{"formula": "monoclinic HfO2", "case": "(Ba_{Hf}–Zr_{Hf}) defect complex", "xc": "HSE", "Eb (EF = Ev + Eg/2, isolated defects minus complex) [eV]": 0.04, "Eb (n-type limit, EF = Ec, isolated defects minus complex) [eV]": -0.06}